Calculated properties

Ni3Ge5As6 (I-43m) | DFT-PBE | unit-cell volume (56 atoms): 1058 Å³ | volume per atom: 18.90 Å³
Li2PdC2 (P-3m1) | PET-OMat-S (machine-learned potential) | unit-cell volume (Z = 1): 66.00 Å³
Cu2TeBr8 (C2/m) | r2SCAN+rVV10 | unit-cell volume: 684.9 Å³ | number of atoms in the cell: 22
CsKLaBiSe4 (P2/m) | PET-OMat-S+D3(BJ) (machine-learned potential) | unit-cell volume: 264.3 Å³ | number of formula units Z: 1 | volume per atom: 33.03 Å³
ScCu2AlO4 (C2/m) | SevenNet-l3i5 (machine-learned potential) | unit-cell volume (Z = 2): 186.3 Å³ | volume per atom: 11.64 Å³
TlAgGa2Al8S16 (I-4m2) | DFT-HSE06 | unit-cell volume (Z = 2): 1319 Å³
Bi2F9 (R-3) | r2SCAN+rVV10 | unit-cell volume (hexagonal axes): 1638 Å³ | number of atoms in the cell: 66
SnSiGe2 (I-42d) | DFT-PBE | unit-cell volume: 408.9 Å³ | number of atoms in the cell: 16
Ca2PtSn (F-43m) | DFT-PBE | unit-cell volume (Z = 4): 356.6 Å³
Al5C3N (P6_3mc) | BEEF-vdW | unit-cell volume: 206.6 Å³ | number of formula units Z: 2
CuHfTaTe5 (P2_1/m) | r2SCAN+rVV10 | unit-cell volume (16 atoms): 447.8 Å³ | volume per atom: 27.99 Å³
TiNb2C2 (R-3m) | DFT-PBEsol | unit-cell volume (hexagonal axes, Z = 3): 183.8 Å³
ZnZrO3 (R3c) | rigid-ion Morse (force field) | unit-cell volume (hexagonal axes, Z = 6): 346.2 Å³
Cu18BeO (R3m) | DFT-r2SCAN | unit-cell volume (hexagonal axes): 688.8 Å³ | number of formula units Z: 3
ScNi4Si3 (Cm) | DFT-r2SCAN | unit-cell volume (48 atoms): 602.9 Å³ | volume per atom: 12.56 Å³
MgScPdNi (F-43m) | DFT (LDA) | unit-cell volume (16 atoms): 240.5 Å³
Ti3MoS8 (P-6m2) | GFN1-xTB (tight binding) (remark: doubtful: it relaxed to a cell whose proportions differ from the given one's by over 8%) | unit-cell volume: 208.1 Å³ | number of atoms in the cell: 12 | volume per atom: 17.34 Å³
CmTa4C5 (C2/m) | DFT-r2SCAN | unit-cell volume (20 atoms): 239.8 Å³
ZrAuIn (F-43m) | PET-OMat-S (machine-learned potential) | unit-cell volume: 274.8 Å³ | number of atoms in the cell: 12
Zr5Co6Zn (Immm) | DFT-r2SCAN | unit-cell volume: 375.8 Å³ | number of formula units Z: 2
Mg3HgSe4 (P-43m) | r2SCAN+rVV10 | unit-cell volume: 213.8 Å³ | number of formula units Z: 1
LiSnTe2 (R-3m) | DFT-r2SCAN | unit-cell volume (hexagonal axes): 332.2 Å³ | number of atoms in the cell: 12
La3Sc (Pm-3m) | DFT (LDA) | unit-cell volume (4 atoms): 119.8 Å³
Ni4Pb3Sn (Pmmn) | DFT-r2SCAN | unit-cell volume: 292.0 Å³ | number of formula units Z: 2
Zn2TeS (P-4m2) | r2SCAN+rVV10 | unit-cell volume: 1874 Å³ | number of formula units Z: 20
SnSi4C5 (R3m) | GFN1-xTB (tight binding) | unit-cell volume (hexagonal axes): 349.5 Å³ | number of formula units Z: 3 | volume per atom: 11.65 Å³
Ti5Nb (Cm) | DFT-r2SCAN | unit-cell volume: 209.4 Å³ | number of atoms in the cell: 12 | volume per atom: 17.45 Å³
Pt (I4/mmm) | DFT-r2SCAN | unit-cell volume: 30.96 Å³ | number of atoms in the cell: 2
La8ScIn2 (Immm) | DFT-r2SCAN | unit-cell volume: 754.8 Å³ | number of atoms in the cell: 22
Zr4Mo2ON (P-3m1) | DFT-PBE | unit-cell volume (8 atoms): 128.5 Å³ | volume per atom: 16.06 Å³
LiNbSe3 (R3c) | DFT-HSE06 | unit-cell volume (hexagonal axes, 30 atoms): 667.0 Å³
stannite-type Cu2HgGeS4 | MS2 | unit-cell volume (16 atoms): 317.3 Å³